LaMn4Ge6 (Cm)
functional: DFT (r2SCAN)
per-atom electron population of the occupied La(5d) states: 2.2
lanthanum 5d band centre (filled states only, Fermi level at zero): -2.89 eV
per-atom electron population of the occupied La(4f) states: 0.2
lanthanum 4f band centre (filled states only, Fermi level at zero): -1.54 eV
per-atom electron population of the occupied Mn(3d) states: 5.7
manganese 3d band centre (filled states only, Fermi level at zero): -2.71 eV

HfPdPtZn (I-4m2)
functional: DFT (r2SCAN)
per-atom electron population of the occupied Zn(3d) states: 9.9
zinc 3d band centre (filled states only, Fermi level at zero): -7.81 eV

VMoC (P3m1)
functional: DFT (r2SCAN)
per-atom electron population of the occupied V(3d) states: 3.8
vanadium 3d band centre (filled states only, Fermi level at zero): -2.57 eV
per-atom electron population of the occupied Mo(4d) states: 5.1
molybdenum 4d band centre (filled states only, Fermi level at zero): -3.24 eV
per-atom electron population of the occupied C(2p) states: 3.2
carbon 2p band centre (filled states only, Fermi level at zero): -5.12 eV

RbCmS4 (P4/nbm)
functional: r2SCAN+rVV10
per-atom electron population of the occupied Rb(4p) states: 6.0
VBM-referenced center of mass of the occupied Rb 4p partial DOS: -11.18 eV
Cm 6d orbital occupancy per atom: 2.0
Cm 5f orbital occupancy per atom: 7.1
occupied Cm 5f band center relative to the VBM: -2.90 eV
per-atom electron population of the occupied S(3p) states: 4.5

LaPt3B (P4mm)
functional: DFT (r2SCAN)
per-atom electron population of the occupied B(2p) states: 2.5
boron 2p band centre (filled states only, Fermi level at zero): -4.64 eV

Na2Sc2Bi2O (I4/mmm)
functional: DFT (r2SCAN)
per-atom electron population of the occupied Sc(3d) states: 1.6
scandium 3d band centre (filled states only, Fermi level at zero): -2.56 eV
per-atom electron population of the occupied Bi(6s) states: 1.7
bismuth 6s band centre (filled states only, Fermi level at zero): -10.48 eV
per-atom electron population of the occupied Bi(6p) states: 4.2
bismuth 6p band centre (filled states only, Fermi level at zero): -1.81 eV

BaAlSi2 (Pnma)
functional: DFT (r2SCAN)
per-atom electron population of the occupied Ba(5p) states: 5.9
barium 5p band centre (filled states only, Fermi level at zero): -13.94 eV
per-atom electron population of the occupied Al(3p) states: 2.1
aluminum 3p band centre (filled states only, Fermi level at zero): -4.83 eV
per-atom electron population of the occupied Si(3p) states: 3.3
silicon 3p band centre (filled states only, Fermi level at zero): -3.20 eV

BaCaSbF7 (P21/c)
functional: DFT (r2SCAN)
per-atom electron population of the occupied Ba(5p) states: 6.0
VBM-referenced center of mass of the occupied Ba 5p partial DOS: -10.05 eV
per-atom electron population of the occupied Sb(5s) states: 1.6
VBM-referenced center of mass of the occupied Sb 5s partial DOS: -5.17 eV
per-atom electron population of the occupied Sb(5p) states: 1.2
VBM-referenced center of mass of the occupied Sb 5p partial DOS: -3.95 eV

PtCuSb4 (P21/c)
functional: DFT (r2SCAN)
per-atom electron population of the occupied Sb(5p) states: 3.3
antimony 5p band centre (filled states only, Fermi level at zero): -3.33 eV

Ca2AgCoN2 (Pmmm)
functional: DFT (r2SCAN)
per-atom electron population of the occupied Ag(4d) states: 9.6
VBM-referenced center of mass of the occupied Ag 4d partial DOS: -4.99 eV
per-atom electron population of the occupied Co(3d) states: 7.7
VBM-referenced center of mass of the occupied Co 3d partial DOS: -1.93 eV
per-atom electron population of the occupied N(2p) states: 4.6
VBM-referenced center of mass of the occupied N 2p partial DOS: -3.28 eV

Na2NpI6 (R-3)
functional: r2SCAN+rVV10
per-atom electron population of the occupied Np(6d) states: 2.3
per-atom electron population of the occupied Np(5f) states: 4.0
VBM-referenced center of mass of the occupied Np 5f partial DOS: -0.61 eV
per-atom electron population of the occupied I(5p) states: 5.3
VBM-referenced center of mass of the occupied I 5p partial DOS: -1.18 eV

Pd3Au2In2 (R-3m)
functional: DFT (r2SCAN)
per-atom electron population of the occupied In(5p) states: 2.1
indium 5p band centre (filled states only, Fermi level at zero): -3.73 eV

Na2PbCeSe4 (P2/m)
functional: r2SCAN+rVV10
per-atom electron population of the occupied Pb(6s) states: 1.9
VBM-referenced center of mass of the occupied Pb 6s partial DOS: -6.72 eV
per-atom electron population of the occupied Pb(6p) states: 1.6
per-atom electron population of the occupied Ce(5d) states: 2.1
per-atom electron population of the occupied Ce(4f) states: 1.0
VBM-referenced center of mass of the occupied Ce 4f partial DOS: -1.13 eV

C12H30CdI10N6O6 (P-1)
functional: r2SCAN+rVV10
per-atom electron population of the occupied N(2p) states: 4.1
VBM-referenced center of mass of the occupied N 2p partial DOS: -6.39 eV
per-atom electron population of the occupied H(1s) states: 0.6
VBM-referenced center of mass of the occupied H 1s partial DOS: -6.45 eV
per-atom electron population of the occupied Cd(4d) states: 10
VBM-referenced center of mass of the occupied Cd 4d partial DOS: -7.19 eV

BaCaFeF7 (P2/c)
functional: r2SCAN+U
per-atom electron population of the occupied Ba(5p) states: 6.0
VBM-referenced center of mass of the occupied Ba 5p partial DOS: -9.03 eV
per-atom electron population of the occupied Fe(3d) states: 5.5
VBM-referenced center of mass of the occupied Fe 3d partial DOS: -5.01 eV
per-atom electron population of the occupied F(2p) states: 5.8
VBM-referenced center of mass of the occupied F 2p partial DOS: -2.01 eV

HgC12N6H8Cl2 (P-1)
functional: r2SCAN+rVV10
per-atom electron population of the occupied H(1s) states: 0.7
VBM-referenced center of mass of the occupied H 1s partial DOS: -6.06 eV
per-atom electron population of the occupied Cl(3p) states: 5.6
VBM-referenced center of mass of the occupied Cl 3p partial DOS: -1.62 eV

ScPdCuZn (F-43m)
functional: DFT (r2SCAN)
per-atom electron population of the occupied Zn(3d) states: 10
zinc 3d band centre (filled states only, Fermi level at zero): -7.23 eV

C7H7Cl2CuNO (P-1)
functional: r2SCAN+rVV10
per-atom electron population of the occupied C(2p) states: 2.8
VBM-referenced center of mass of the occupied C 2p partial DOS: -5.38 eV
per-atom electron population of the occupied O(2p) states: 4.6
VBM-referenced center of mass of the occupied O 2p partial DOS: -4.76 eV
per-atom electron population of the occupied Cl(3p) states: 5.6
VBM-referenced center of mass of the occupied Cl 3p partial DOS: -1.67 eV

Hf2Cu5Zn5 (Pmmm)
functional: DFT (r2SCAN)
per-atom electron population of the occupied Hf(5d) states: 3.5
hafnium 5d band centre (filled states only, Fermi level at zero): -2.20 eV
per-atom electron population of the occupied Cu(3d) states: 9.7
copper 3d band centre (filled states only, Fermi level at zero): -3.55 eV
per-atom electron population of the occupied Zn(3d) states: 10
zinc 3d band centre (filled states only, Fermi level at zero): -7.64 eV

CsRb2HgH5 (I4/mcm)
functional: DFT (r2SCAN)
per-atom electron population of the occupied Cs(5p) states: 6.0
VBM-referenced center of mass of the occupied Cs 5p partial DOS: -8.23 eV
per-atom electron population of the occupied Rb(4p) states: 6.0
VBM-referenced center of mass of the occupied Rb 4p partial DOS: -10.99 eV
per-atom electron population of the occupied Hg(5d) states: 9.9
VBM-referenced center of mass of the occupied Hg 5d partial DOS: -6.49 eV

Fe4Co8Al3Si (R-3m)
functional: DFT (r2SCAN)
per-atom electron population of the occupied Si(3p) states: 3.3
silicon 3p band centre (filled states only, Fermi level at zero): -4.78 eV

La5Gd3O12 (P1)
functional: DFT (r2SCAN)
per-atom electron population of the occupied Gd(4f) states: 7.1
VBM-referenced center of mass of the occupied Gd 4f partial DOS: -2.01 eV
per-atom electron population of the occupied O(2p) states: 4.8
VBM-referenced center of mass of the occupied O 2p partial DOS: -1.27 eV

Nb2TeSe3 (P3m1)
functional: r2SCAN+rVV10
per-atom electron population of the occupied Nb(4d) states: 4.1
niobium 4d band centre (filled states only, Fermi level at zero): -2.76 eV
per-atom electron population of the occupied Te(5s) states: 1.8
tellurium 5s band centre (filled states only, Fermi level at zero): -11.07 eV
per-atom electron population of the occupied Te(5p) states: 4.1
tellurium 5p band centre (filled states only, Fermi level at zero): -2.72 eV

Cs2ReO2S2 (C2/c)
functional: r2SCAN+rVV10
per-atom electron population of the occupied S(3p) states: 4.7
VBM-referenced center of mass of the occupied S 3p partial DOS: -3.21 eV